First-principles data

## LaCuOTe (P4/nmm), neutral Te vacancy, Te-rich
r2SCAN results
unrelaxed defect formation energy: 3.42 eV
net moment change: 0.0 μ_B

## SrIn (Fdd2), neutral In vacancy, 16b site (0.12, 0.21, 0.96), under In-rich conditions
r2SCAN results
unrelaxed defect formation energy: 1.94 eV

## Ir5ZnIn2B2 (P4/mbm), neutral B vacancy, B-rich
r2SCAN results
unrelaxed defect formation energy: 0.64 eV
net moment change: 0.0 μ_B

## MgNb2S4 (Pnnm), neutral S vacancy, 4g (0.33, 0.87, 0), sulfur-rich growth
r2SCAN results
unrelaxed defect formation energy: 3.90 eV
net moment change: 0.0 μ_B

## La3CrWO6S3 (P63/m), neutral W vacancy, W-rich
r2SCAN results
unrelaxed defect formation energy: 17.48 eV
net moment change: 0.2 μ_B

## sodalite-type tetracalcium trialuminate, neutral Ca vacancy, Ca-rich growth conditions
r2SCAN results
unrelaxed defect formation energy: 11.13 eV
net moment change: 2 μ_B

## CuBSeS (Cc), neutral Cu vacancy, Cu-rich growth conditions
r2SCAN results
unrelaxed defect formation energy: 0.26 eV

## Ba3Ti3O6(BO3)2 (P-62m), neutral O vacancy, Wyck. 3f, frac. coords [0.74, 0, 0], O-rich regime
r2SCAN results
unrelaxed defect formation energy: 6.16 eV
net moment change: 0.0 μ_B